GdBi2O4I in P4/mmm, no. 123 / DFT-PBEsol / cell volume (Z = 1) 145.9 Å³
SrPtMnGe2 in I-4m2, no. 119 / MACE-MPA-0 (machine-learned potential) / cell volume V 198.6 Å³ / number of atoms in the cell 10
Mg2SiGeAs4 in I-4, no. 82 / r2SCAN+rVV10 / unit-cell volume 380.8 Å³ / number of formula units Z 2 / volume per atom 23.80 Å³
Co3Al4 in I4/mmm / SevenNet-0 (machine-learned potential) / cell volume V 176.7 Å³ / number of atoms in the cell 14
CsLu2Br7 in Cmmm, no. 65 / mBEEF / unit cell volume 701.4 Å³ / number of atoms in the cell 20
YPuO5 in C2/c, no. 15 / DFT-r2SCAN / volume of the unit cell 425.9 Å³ / number of formula units Z 4
GeSi8C9 in Imm2, no. 44 / DFT-r2SCAN / volume of the conventional unit cell 378.0 Å³ / number of formula units Z 2
CoRu2Ga2Al in P4/mmm, no. 123 / DFT-r2SCAN / unit-cell volume 77.16 Å³ / number of atoms in the cell 6
ordered Al0.875Ga0.125P0.5As0.5 in Pmm2, no. 25 / PET-OMAD-S (machine-learned potential) / volume of the unit cell 345.6 Å³ / number of atoms in the cell 16
RhPb2 in I4/mcm, no. 140 / DFT-r2SCAN / volume of the unit cell 265.9 Å³ / number of atoms in the cell 12
TaMoAuAl5 in Pmm2, no. 25 / r2SCAN-L / cell volume V 124.5 Å³ / number of atoms in the cell 8
BaCu2SiS4 in I-42m, no. 121 / DFT-r2SCAN / volume of the conventional unit cell (16 atoms) 332.5 Å³
Ba2ScCmO6 in Fm-3m, no. 225 / DFT-r2SCAN / unit-cell volume (40 atoms) 609.6 Å³
La2GeBr2 in R-3m, no. 166 / r2SCAN+D4 / unit cell volume (hexagonal axes, Z = 3) 510.0 Å³
LiPd4Au2Cd in Pmmm, no. 47 / PET-OMat-S (machine-learned potential) / cell volume (8 atoms) 130.0 Å³ / volume per atom 16.25 Å³
CaScSe2 in R-3m, no. 166 / PET-MAD-S 1.6 (machine-learned potential) / unit cell volume (hexagonal axes) 274.5 Å³ / number of formula units Z 3 / volume per atom 22.87 Å³
Ba3YbRuIrO9 in P63mc, no. 186 / DFT-r2SCAN / unit-cell volume (30 atoms) 430.2 Å³
BaSrZnTeO6 in Cm, no. 8 / r2SCAN+D4 / conventional cell volume 259.3 Å³ / number of atoms in the cell 20
YTi2TaO8 in C2/m, no. 12 / DFT-r2SCAN / unit cell volume (Z = 2) 286.3 Å³
PtCd2 in Fm-3m, no. 225 / DFT-HSE06 / unit cell volume (12 atoms) 263.1 Å³
NiSi in Pmmn, no. 59 / DFT-PBE / unit cell volume 46.93 Å³ / number of atoms in the cell 4
GeSe in Pmmn, no. 59 / rVV10 / volume of the unit cell (Z = 2) 96.87 Å³
omega-phase Ti / DFT-PBEsol / unit cell volume (3 atoms) 49.42 Å³
In2AlGaS3Se in Pm, no. 6 / DFT-PBEsol / unit-cell volume 175.6 Å³ / number of formula units Z 1 / volume per atom 21.95 Å³